Computed values

The Ge vacancy (V_Ge) in Ga2 Ge1 Mg1 N4 (I-42m) (Δμ at the growth limit of lowest defect ΔHf) was studied in r2SCAN with HSE06 band edges (remark: further charges may be stable), where its formation energy at the VBM for charge state -2 equals 12.84 eV, its formation energy at the VBM for charge state -3 equals 16.19 eV and its formation energy at the VBM for charge state -4 equals 19.95 eV.

Within r2SCAN with HSE06 band edges, Ca vacancy in Ca4Nb2O9 (P21/c) (site 4e at 0.41 0.05 0.16, in the growth that favours it most) (remark: By its imaginary polar vibration the perfect crystal would distort at 0 K, and these numbers are for the undistorted form) is found to have a formation energy at the VBM for charge state -2 of 5.67 eV.

An In-for-Zn substitution (In_Zn) in Al1 Ga1 O4 Zn1 (Imma) (Δμ at the growth limit of lowest defect ΔHf) was studied in r2SCAN with HSE06 band edges (remark: further charges may be stable), where its formation energy at the VBM for charge state +1 equals -2.94 eV and its formation energy at the VBM for charge state -1 equals 7.74 eV.

A Si-for-As substitution (Si_As) in As1 Sr1 (P-62m) (2e site, x = 0, y = 0, z = 0.3, in the growth limit that most favours the defect) was studied in r2SCAN+rVV10 with HSE06 band edges, where its formation energy at the VBM for charge state +1 equals 1.92 eV and its formation energy at the VBM for charge state -1 equals 2.93 eV.

Within r2SCAN with HSE06 band edges, Ag on Ti's site in Ag2Ti4O9 (C2/m) (site 4i at 0.3 0 0.61, in equilibrium with the phases into which the crystal would decompose) (remark: further charges may be stable) is found to have a formation energy at the VBM for charge state -2 of 2.62 eV and a formation energy at the VBM for charge state -3 of 3.74 eV.

The Cd vacancy (V_Cd) in ordered Mg0.4Cd0.6Se (I-4m2) (4e site, x = 0, y = 0, z = 0.2, in the growth limit that most favours the defect) was studied in r2SCAN+rVV10 with HSE06 band edges, where its formation energy at the VBM for charge state +4 equals 2.01 eV, its formation energy at the VBM for charge state +3 equals 1.41 eV, its formation energy at the VBM for charge state +2 equals 1.24 eV, its formation energy at the VBM for charge state 0 equals 2.56 eV, its formation energy at the VBM for charge state -1 equals 3.00 eV and its formation energy at the VBM for charge state -2 equals 4.29 eV.

Within r2SCAN+rVV10 with HSE06 band edges, a Sb-for-Ge substitution (Sb_Ge) in Ge1 K2 Se3 (P-1) (Δμ at the growth limit of lowest defect ΔHf) is found to have a formation energy at the VBM for charge state +1 of -0.28 eV, a formation energy at the VBM for charge state 0 of 0.81 eV and a formation energy at the VBM for charge state -1 of 2.30 eV.

Li on Mg's site in MgHg3Se4 (P-43m) (in the growth that favours it most) was studied in r2SCAN+rVV10 with HSE06 band edges (remark: further charges may be stable), where its formation energy at the VBM for charge state +1 equals 0.68 eV and its formation energy at the VBM for charge state -1 equals 0.82 eV.

H in an interstitial position (H_i) in Se5 Te1 (C2) (Δμ at the growth limit of lowest defect ΔHf) was studied in r2SCAN+rVV10 with HSE06 band edges, where its formation energy at the VBM for charge state +1 equals 0.91 eV, its formation energy at the VBM for charge state 0 equals 2.02 eV and its formation energy at the VBM for charge state -1 equals 2.32 eV.

Within r2SCAN with HSE06 band edges, a Cl-for-S substitution (Cl_S) in S3 Ta1 Tl1 (Pnma) (4c site (0.25, 0.25, 0.79), most favorable growth conditions for this defect) is found to have a formation energy at the VBM for charge state +1 of -0.71 eV and a formation energy at the VBM for charge state 0 of 0.38 eV.

Within r2SCAN+rVV10 with HSE06 band edges, the As vacancy (V_As) in As2 Ba1 Sr2 (P-3m1) (Δμ at the growth limit of lowest defect ΔHf) (remark: further charges may be stable) is found to have a formation energy at the VBM for charge state +2 of -0.93 eV and a formation energy at the VBM for charge state +1 of 0.05 eV.

A F-for-O substitution (F_O) in ordered Hf0.875Zr0.125O2 (P-1) (Wyckoff 2i, x = 0.24, y = 0.95, z = 0.36, growth conditions giving the defect its lowest formation energy) was studied in r2SCAN with HSE06 band edges (remark: further charges may be stable), where its formation energy at the VBM for charge state +1 equals -4.20 eV.

An As-for-P substitution (As_P) in Ca3 Ge2 P4 (P21/c) (4e site, x = 0.49, y = 0.2, z = 0.77, in the growth limit that most favours the defect) was studied in r2SCAN with HSE06 band edges, where its formation energy at the VBM for charge state 0 equals 0.03 eV.

Se vacancy in In3SbSe6 (P21/m) (site 2e at 0.64 0.25 0.06, in the growth that favours it most) was studied in r2SCAN+rVV10 with HSE06 band edges (remark: further charges may be stable; By its imaginary polar vibration the perfect crystal would distort at 0 K, and these numbers are for the undistorted form), where its formation energy at the VBM for charge state +2 equals -0.73 eV and its formation energy at the VBM for charge state 0 equals 0.36 eV.

Within r2SCAN+rVV10 with HSE06 band edges, Se on P's site in CdIn4P4Se (R3m) (site 3a at 0 0 0.05, in the growth that favours it most) (remark: further charges may be stable) is found to have a formation energy at the VBM for charge state +1 of -1.03 eV and a formation energy at the VBM for charge state 0 of 0.21 eV.

Within r2SCAN with HSE06 band edges, the S vacancy (V_S) in La2 O8 S2 Ta3 (Pnnm) (4g (0.02, 0.13, 0), in the defect's most favourable growth limit) (remark: further charges may be stable) is found to have a formation energy at the VBM for charge state +2 of -0.05 eV.

Within r2SCAN with HSE06 band edges, a Sm-for-Ca substitution (Sm_Ca) in Ca2 Hf7 O16 (R-3) (Δμ at the growth limit of lowest defect ΔHf) is found to have a formation energy at the VBM for charge state +1 of -4.45 eV.

Within r2SCAN with HSE06 band edges, a Nd-for-Sr substitution (Nd_Sr) in F6 Ni1 Sr1 (R-3m) (Δμ at the growth limit of lowest defect ΔHf) (remark: further charges may be stable) is found to have a formation energy at the VBM for charge state +1 of -2.02 eV and a formation energy at the VBM for charge state 0 of 0.28 eV.

O on N's site in LiSi2N3 (Cmc21) (site 4a at 0 0.23 0.57, in the growth that favours it most) was studied in r2SCAN with HSE06 band edges, where its formation energy at the VBM for charge state +1 equals -2.58 eV, its formation energy at the VBM for charge state 0 equals 2.67 eV, its formation energy at the VBM for charge state -1 equals 7.07 eV, its formation energy at the VBM for charge state -2 equals 12.85 eV and its formation energy at the VBM for charge state -3 equals 18.91 eV.

The Cu vacancy (V_Cu) in Ag1 Al2 Cu1 Se4 (I-42m) (Δμ at the growth limit of lowest defect ΔHf) was studied in r2SCAN with HSE06 band edges, where its formation energy at the VBM for charge state 0 equals 0.34 eV and its formation energy at the VBM for charge state -1 equals 0.47 eV.

A Li-for-Mg substitution (Li_Mg) in normal spinel magnesium indium sulfide (Δμ at the growth limit of lowest defect ΔHf) was studied in r2SCAN with HSE06 band edges (remark: further charges may be stable), where its formation energy at the VBM for charge state +3 equals -1.09 eV, its formation energy at the VBM for charge state +1 equals 0.91 eV and its formation energy at the VBM for charge state -1 equals 1.63 eV.

The O vacancy (V_O) in Ag2 Ge1 Mg1 O4 (I-4) (reservoirs: phases into which the host would decompose) was studied in r2SCAN with HSE06 band edges (remark: further charges may be stable), where its formation energy at the VBM for charge state 0 equals 2.70 eV.

The S vacancy (V_S) in Cu1 Ga1 Mg2 S4 (I-42m) (Δμ at the growth limit of lowest defect ΔHf) was studied in r2SCAN with HSE06 band edges, where its formation energy at the VBM for charge state +2 equals 0.57 eV, its formation energy at the VBM for charge state +1 equals 1.60 eV, its formation energy at the VBM for charge state 0 equals 2.29 eV, its formation energy at the VBM for charge state -1 equals 5.21 eV, its formation energy at the VBM for charge state -2 equals 8.17 eV and its formation energy at the VBM for charge state -3 equals 12.08 eV.

Within r2SCAN with HSE06 band edges, interstitial H in Sr5Mo2N7 (P-1) (in the growth that favours it most) is found to have a formation energy at the VBM for charge state +1 of 0.14 eV and a formation energy at the VBM for charge state -1 of 2.01 eV.